{"compound": "triclinic La4O4(SeO3)Se", "space_group": "P-1, no. 2", "method": "r²SCAN", "cell volume per atom [A^3/atom]": 17.8}
{"compound": "monoclinic MgCu3P2", "space_group": "C2/m, no. 12", "method": "r²SCAN", "N(EF) [per eV per atom]": 0.20}
{"compound": "triclinic Pt5Cu3", "space_group": "P1, no. 1", "method": "r²SCAN", "Pt–Cu nearest-neighbor distance [Å]": 2.63, "first-neighbor distance r(Pt–Pt) [Å]": 2.67}
{"compound": "interstitial chlorine at an abrupt SiO2/Si(111) interface", "system": "sheet concentration of 1.95×10¹⁴ atoms/cm²", "method": "HSE06", "remark": "another sort of site lies lower; includes band bending; a lone dopant may differ; an idealized interface; this method failed its lab check", "ΔV_dopant (electron energy, SiO2 − Si) [eV]": 0.21}
{"compound": "orthorhombic ScPtAuCu", "space_group": "Pmmm, no. 47", "system": "+1.5% isotropic strain within the (001) plane", "method": "PBEsol+SOC", "calculated VBM–CBM gap [eV]": 0.00}
{"compound": "tetragonal Pt2NbAl", "space_group": "P4/mmm, no. 123", "method": "r²SCAN", "absorption cross section per unit volume of a small sphere in water from 400 to 700 nm [μm²/μm³]": 16, "absorption cross section per unit volume of a small sphere in water from 700 to 1350 nm [μm²/μm³]": 5.4}
{"compound": "half-Heusler TaCoSn", "system": "vacant Co site (Va_Co), at the defect's most favorable μ limit", "method": "r²SCAN with HSE06 band edges", "ΔHf (EF = E_VBM + Eg/2) [eV]": 1.97}
{"compound": "hexagonal Cs3OAt", "space_group": "P63/mmc, no. 194", "method": "r²SCAN+rVV10", "Cs–O nearest-neighbor distance [Å]": 2.81, "Cs–At nearest-neighbor distance [Å]": 4.05}
{"compound": "Mg2CdS3", "space_group": "Fdd2", "system": "Cd on Mg's site, site 8a at 0 0 0.5", "method": "r²SCAN with HSE06 band edges", "(+/0) donor level above the valence band [eV]": 0.05, "(+/0) donor level below the conduction band [eV]": 3.53}
{"compound": "α-alumina", "system": "C-Cu pair (C_O–Cu_i)", "method": "HSE06", "remark": "the host may rearrange around C_O–Cu_i(-3); a level of C_O–Cu_i may be missing", "metastable (2-/3-) triple acceptor level above the valence band [eV]": 7.43, "metastable (2-/3-) triple acceptor level below the conduction band [eV]": 0.68}
{"compound": "hexagonal Ti (0001) deposited on cubic SrTe (100)", "method": "r²SCAN+rVV10", "minimum interfacial distance [Å]": 2.84, "interfacial dipole energy [eV]": 1.98}
{"compound": "Sc6MnSn2", "space_group": "P-62m", "method": "r²SCAN", "DOS at the Fermi level (SOC included) [per eV per atom]": 0.71}
{"compound": "Li4NiRuO6", "space_group": "C2", "method": "r²SCAN+U", "conduction-band density-of-states effective mass [m_e]": 13, "electron effective density of states (Nc) at 300 K [cm⁻³]": 1.2e+21, "CB1–CB2 separation within the CBM spin channel [eV]": 0.45, "mh* [m_e]": 6.3, "mh* (DOS) [m_e]": 8.8, "effective valence band density of states (300 K) [cm⁻³]": 6.5e+20}
{"compound": "tetragonal Ba2Pt4Sn3Ge", "space_group": "P-4m2, no. 115", "method": "r²SCAN", "intraband plasma frequency [eV]": 4.17, "RMS Fermi velocity [×10⁵ m/s]": 5.81, "resistivity–mean free path product (ρλ) [×10⁻¹⁶ Ω m²]": 17.0, "smallest intraband plasma frequency [eV]": 2.32, "largest intraband plasma frequency [eV]": 4.83, "resistivity scaling figure of merit ρλ for the best axis [×10⁻¹⁶ Ω m²]": 12.5}
{"compound": "cubic CrRh7", "space_group": "Fm-3m, no. 225", "method": "r²SCAN", "Cr 3d PDOS per atom integrated over occupied states": 4.8, "Cr 3d-band center vs. EF (occupied states) [eV]": -2.40, "Rh 4d PDOS per atom integrated over occupied states": 8.2, "Rh 4d-band center vs. EF (occupied states) [eV]": -3.11}
{"compound": "frankdicksonite (barium fluoride)", "system": "F interstitial (F_i)", "method": "r²SCAN with HSE06 band edges", "remark": "further charges may be stable", "(0/-) acceptor level above the valence band [eV]": 1.91, "(0/-) acceptor level below the conduction band [eV]": 6.85}
{"compound": "Zn(O2)F2", "space_group": "P2/c", "method": "r²SCAN+rVV10", "energy above the ground-state hull [meV per atom]": 60, "cohesive energy of the solid [eV atom⁻¹]": 3.37, "mass density [g/cm3]": 3.36}
{"compound": "orthorhombic Sc2NiAs", "space_group": "Pmmn, no. 59", "method": "r²SCAN", "mass density [g/cm3]": 4.93, "signed distance to the hull of all other phases (positive above) [meV per atom]": 70, "cohesive energy of the solid [eV atom⁻¹]": 4.85, "density of states at the Fermi level [per eV per atom]": 0.42}
{"compound": "InUCl4", "space_group": "C2/c", "method": "r²SCAN+U", "absolute local spin moment on U including SOC [μ_B]": 2.60, "net spin magnetic moment including spin–orbit interaction [μB per formula unit]": 2.90}
{"compound": "crystalline MoNbC2/HfO2 interface, with 7 interfacial O atoms per nm²", "method": "r²SCAN with HSE06 band edges", "remark": "a learned potential made the glass; doubtful", "p-type Schottky barrier [eV]": 3.354}
{"compound": "FeCoGa2", "space_group": "P4/mmm", "method": "r²SCAN + spin-orbit coupling", "orbital moment per Co atom (M ∥ c) [μ_B]": 0.040, "orbital magnetic moment of cobalt with spins along the a axis [μ_B]": 0.042}
{"compound": "tetragonal CaRu2P2", "space_group": "I4/mmm, no. 139", "method": "r²SCAN", "C11 [GPa]": 305, "C12 [GPa]": 112, "C13 [GPa]": 47.3, "C33 [GPa]": 93.3, "C44 [GPa]": 67.9, "C66 [GPa]": 150}
{"compound": "zinc selenide", "system": "interstitial Mn (Mn_i) diffusion, 1+ charge state, unpaired electrons: 4", "method": "HSE06", "energy barrier for three-dimensional migration [eV]": 0.42}
{"compound": "orthorhombic AgPd2(PO4)2", "space_group": "Fddd, no. 70", "system": "at T = 300 K", "method": "r²SCAN", "phonon thermal conductivity (κph) [W/mK]": 5.5, "lattice thermal conductivity κl in the absence of isotopic disorder [W/mK]": 5.5, "lattice thermal conductivity at a crystallite size of 100 nm [W/mK]": 3.4, "thermal diffusivity α (lattice only) [mm²/s]": 2.3, "ρc_v [MJ/(m³ K)]": 2.41, "specific-heat-weighted anharmonic phonon linewidth in percent of frequency": 1.6}